Calculated properties

NiPtCoFe (Pmmm) was studied in WC, where its net moment equals 5.52 μB/formula unit.
Within r²SCAN, Mo$_{2}$Cu$_{3}$O$_{9}$ (P$\bar{1}$) is found to have a net moment of 0.00 μB/formula unit.